formula & space group & system & functional & remark & result \\
\hline
Ba3ZrTi2O9 & Pmm2, No. 25 & biaxially strained by +2% in the (010) plane & r²SCAN & - & unit cell dimension a 4.159 angstrom; b-axis lattice constant 11.95 angstrom; unit-cell edge length c 4.242 angstrom; mass per unit volume 5.852 g/cm3; mean distance to the closest neighbouring atom 2.130 angstrom; shortest O–neighbor distance in the first coordination shell 1.810 angstrom \\
HgZn2Te3 & Cc, No. 9 & - & r2SCAN+rVV10 & - & phonon thermal conductivity κph in the direction where it is highest, from the Boltzmann equation with r2SCAN at room temperature 1.86 W/m·K \\
PaSi2 & P6/mmm, No. 191 & - & r²SCAN & - & smallest silicon–silicon separation d_min 2.33 angstrom; minimum protactinium–silicon bond distance d_min 3.05 angstrom \\
InP & - & Se migration by the vacancy mechanism, zinc-blende, on P's site, paired with a vacancy of P, charge 0 & HSE06 & this method missed its lab check & three-dimensional diffusion barrier 2.31 eV \\
BaFeN2 & Cmce, No. 64 & (130) surface, outermost layer Ba, subsurface N, Fe, N and Ba, from the bulk band edges & HSE06 & The ionisation energy lies outside the usual range, so it may be wrong & E_vac − E_CBM 0.63 eV \\
BaAgIn2 & R3m & - & r²SCAN & - & Ba 5d partial density of states at the Fermi level per eV per Ba atom 0.52; Ag 4d partial density of states at the Fermi level per eV per Ag atom 0.049; In 5s partial density of states at the Fermi level per eV per In atom 0.048; In 5p partial density of states at the Fermi level per eV per In atom 0.48 \\
AlSb/In0.5Ga0.5As0.5Sb0.5 on InAs(001) & - & - & HSE06 + spin-orbit coupling & - & ΔEc (In0.5Ga0.5As0.5Sb0.5 relative to AlSb) -0.903 eV; ΔEv (AlSb relative to In0.5Ga0.5As0.5Sb0.5) -0.154 eV; calculated bandgap of AlSb 1.419 eV; calculated bandgap of In0.5Ga0.5As0.5Sb0.5 0.362 eV \\
Ba4Ru3O10 & Cmce, No. 64 & - & r²SCAN & - & net spin moment 0.00 Bohr magnetons per atom \\